SrMgF₄ (strontium magnesium fluoride) (P2₁/c) / DFT (r2SCAN) / unit cell volume 322.6 Å³ / number of formula units Z 4
Al₂AsGaP₂ (I-4m2) / GFN1-xTB (tight binding) / unit cell volume 261.5 Å³ / number of formula units Z 2 / volume per atom 21.79 Å³
Au₂BrI (P-42₁m) / PET-MAD-S 1.6+D3(BJ) (machine-learned potential) / unit cell volume (8 atoms) 235.3 Å³
Cs3KGe (I-43m) / DFT (r2SCAN) / unit cell volume 3119 Å³ / number of formula units Z 8
KNaNb₂O₆ (potassium sodium niobate) (R3) / SevenNet-0 (machine-learned potential) / unit cell volume (hexagonal axes, 30 atoms) 440.4 Å³ / volume per atom 14.68 Å³
Ag2CdGeSe2Te2 (Fmm2) / DFT (PBEsol) / unit cell volume 907.9 Å³ / number of atoms in the cell 32 / volume per atom 28.37 Å³
AsGeNi₅ (P4/mmm) / DFT (r2SCAN) / unit cell volume (Z = 1) 83.44 Å³ / volume per atom 11.92 Å³
InAl4Bi2Sb3 (R3m) / r²SCAN+rVV10 / unit cell volume (hexagonal axes) 938.4 Å³ / number of formula units Z 3
BeMgTe₄Zn₂ (P-42m) / DFT (r2SCAN) / unit cell volume (Z = 1) 226.0 Å³ / volume per atom 28.25 Å³
AlGa (R-3m) / MACE-MPA-0 (machine-learned potential) / unit cell volume (hexagonal axes, 6 atoms) 103.9 Å³ / volume per atom 17.31 Å³
Hf3NbPd8 (Immm) / DFT (r2SCAN) / unit cell volume 398.3 Å³ / number of formula units Z 2
Ge₂SeTe (R-3m) / r²SCAN+rVV10 / unit cell volume (hexagonal axes, 12 atoms) 288.1 Å³
SnMoSeTe3 (P3m1) / rev-vdW-DF2 / unit cell volume 162.9 Å³ / number of formula units Z 1
cubic praseodymium dihydride / r²SCAN+rVV10 / unit cell volume (12 atoms) 170.0 Å³ / volume per atom 14.17 Å³
Ga₂MgSi₂ (I4/mmm) / DFT (PBEsol) / unit cell volume (10 atoms) 183.9 Å³ / volume per atom 18.39 Å³
Al₃Au₂HfNiTi₂ (Amm2) / DFT (PBEsol) / unit cell volume (18 atoms) 290.2 Å³ / volume per atom 16.12 Å³
rock salt tin antimonide (Fm-3m) / MS2 / unit cell volume 222.7 Å³ / number of atoms in the cell 8
Au₄Cu₂Sr (I4/mmm) / DFT (r2SCAN) / unit cell volume 258.3 Å³ / number of atoms in the cell 14
Al₂Au₂C₃ (R3m) / PET-OMat-S (machine-learned potential) / unit cell volume (hexagonal axes) 286.7 Å³ / number of atoms in the cell 21
RbKAu4P2 (I-4) / DFT (PBEsol) / unit cell volume 488.5 Å³ / number of formula units Z 2
Au₃Sb (Pmm2) / DFT (r2SCAN) (remark: doubtful: it relaxed to a cell whose proportions differ from the given one's by over 8%) / unit cell volume 80.38 Å³ / number of formula units Z 1 / volume per atom 20.09 Å³
LaInSi2 (P-3m1) / DFT-LDA / unit cell volume 179.4 Å³ / number of formula units Z 2
RbTaB6O12 (R-3c) / r²SCAN+rVV10 / unit cell volume (hexagonal axes) 1364 Å³ / number of formula units Z 6
ScAl7N8 (Cm) / r²SCAN+rVV10 / unit cell volume (32 atoms) 346.6 Å³
CsRb2Ag3As2 (R-3m) / PET-MAD-S 1.6+D3(BJ) (machine-learned potential) / unit cell volume (hexagonal axes) 716.0 Å³ / number of formula units Z 3
InNi₂Pr (Pmma) / SevenNet-l3i5 (machine-learned potential) / unit cell volume (8 atoms) 153.5 Å³
BiInTe₂ (C2/m) / MACE-MPA-0 (machine-learned potential) / unit cell volume (Z = 4) 616.4 Å³
Nb₃Se₈Ta (R3m) / vdW-DF3-opt2 / unit cell volume (hexagonal axes) 785.2 Å³ / number of formula units Z 3
Ni3Rh2AgGa4Bi (P4/nmm) / DFT (r2SCAN) / unit cell volume 319.7 Å³ / number of formula units Z 2
BiLu₂O₂ (I4/mmm) / DFT (r2SCAN) / unit cell volume 190.0 Å³ / number of formula units Z 2
CK₁₆S₁₆Se₈Si₇ (Cm) / r²SCAN+rVV10 / unit cell volume (Z = 2) 2648 Å³
Ag₄Pd₃ (Immm) / PET-OMat-S (machine-learned potential) / unit cell volume 232.9 Å³ / number of formula units Z 2